Simulation summary

compound & symmetry & case & theory & remark & result \\
\hline
iron arsenide (FeAs4) & C2221 & - & r2SCAN meta-GGA & - & electronic permittivity 23.2; ionic permittivity 7.72; refractive index 4.82; birefringence 0.168; reflectance below the gap 0.430; electronic polarisability 18.4 Å³ per formula unit \\
non-crystalline TiO2 & - & Ag replacing Ti (AgTi), mean over sites, Fermi level at the valence band's top, against fcc Ag and ω-Ti & r2SCAN meta-GGA & the same calculation in HSE06 failed its lab check; a learned potential made the glass & formation energy (charge 0) 11.05 eV; formation energy (charge -1) 11.88 eV; formation energy (charge -2) 13.11 eV; formation energy (charge -3) 14.57 eV \\
cadmium mercury beryllium selenide (Cd2HgBe2Se5) & R3m & on the lattice of Cd2HgBe2S5 & SevenNet-0+D3(BJ) (machine-learned potential) & - & lowest optical phonon at the zone centre (negative if imaginary) -39.29 cm⁻¹ \\
Y5Sc4Ga4 intermetallic & I4/m & - & r2SCAN meta-GGA & - & mean Bader charge (Y) 1.29 e; mean Bader charge (Sc) 1.03 e; mean Bader charge (Ga) -2.54 e \\
vacancy-ordered double perovskite ZrTl2Cl6 & - & - & r2SCAN+rVV10 & - & calculated band gap 3.8 eV \\
rubidium iridium fluoride (Rb3IrF6) & C2/m & - & r2SCAN shifted to the HSE06 gap+SOC & - & refractive index at long wavelengths 1.50; electronic permittivity 2.26; refractive index at 589 nm 1.51; birefringence at long wavelengths 0.006; birefringence at 589 nm 0.007; Abbe number 77 \\
Y5Rh4Sn & P4/mmm & - & r2SCAN meta-GGA & - & energy of formation -0.8 eV per atom \\
yttrium niobium cobalt antimonide (YNbCo2Sb2) & Pmn21 & - & r2SCAN meta-GGA & - & bulk modulus 124 GPa \\
Lu4Si3GeO14 & Pm & - & MACE-MPA-0 (machine-learned potential) & - & shear modulus (Hill average) 64.74 GPa; Young's modulus (Hill average) 163.4 GPa; Poisson's ratio (Hill average) 0.262; longitudinal speed of sound in a polycrystal 5.596 km/s; transverse speed of sound in a polycrystal 3.178 km/s; elastic Debye temperature 450.5 K \\